Computed values

At the r2SCAN level, Zn2CoLa5 in Pbam shows a total magnetic moment of 0.00 μB per formula unit. At the r2SCAN level, MnLaO3 in C2/m (remark: not the ground state) shows a total magnetic moment of 0.00 μB per formula unit. At the r2SCAN+U level, RuInCu2O6 in C2/c shows a total magnetic moment of 0.00 μB per formula unit. According to r2SCAN, OsO3 in Fd-3m has a total magnetic moment of 0.00 μB per formula unit. According to r2SCAN+rVV10, Pu2In2Br7 in Cmmm has a total magnetic moment of 11.0 μB per formula unit. According to r2SCAN, Ba4LiSbSe3 in P6_3/mmc has a total magnetic moment of 0.00 μB per formula unit. At the r2SCAN level, Pt3Co3Fe2 in P-4m2 (remark: another spin order may be lower) shows a total magnetic moment of 12.99 μB per formula unit. At the r2SCAN+rVV10 level, Co4RhNb in F-43m shows a total magnetic moment of 7.16 μB per formula unit. At the r2SCAN+D4 level, Bi4Te2S in R-3m shows a total magnetic moment of 0.00 μB per formula unit. According to r2SCAN+rVV10, V2Mg3O8 in Cmce has a total magnetic moment of 0.00 μB per formula unit. According to r2SCAN, IrLaO3 in Pnma has a total magnetic moment of 0.00 μB per formula unit. According to r2SCAN, YBO3 in Cmcm has a total magnetic moment of 0.00 μB per formula unit. At the r2SCAN level, wurtzite MgTe shows a total magnetic moment of 0.00 μB per formula unit. According to B3LYP, green phase CuEr2BaO5 (remark: in its own antiferromagnetic order; 4f moments left out) has a total magnetic moment of 0.00 μB per formula unit. According to PBE, GaMn12Y2Ge11 in P6mm has a total magnetic moment of 23.01 μB per formula unit. At the r2SCAN level, Ga2Fe in I4/mmm shows a total magnetic moment of 0.00 μB per formula unit. At the r2SCAN+U level, Ba2MnCl6 in Fm-3m shows a total magnetic moment of 0.00 μB per formula unit. According to LDA, double perovskite Ba2FeMoO6 in Fm-3m has a total magnetic moment of 4.0 μB per formula unit. According to r2SCAN+rVV10, ThTe2 in P-62m has a total magnetic moment of 0.00 μB per formula unit. At the r2SCAN+rVV10 level, VPtSbS6 in P2/c shows a total magnetic moment of 0.00 μB per formula unit. At the r2SCAN+D4 level, CN2S2Cl2 in P-1 shows a total magnetic moment of 0.00 μB per formula unit. At the HSE06 level, MnGe4S5 in I4 (remark: not the ground state) shows a total magnetic moment of 5.0 μB per formula unit. According to r2SCAN, MnCuS2 in I-42d has a total magnetic moment of 4.0 μB per formula unit. According to r2SCAN, Ta8CsSi2Te8 in P422 has a total magnetic moment of 0.00 μB per formula unit.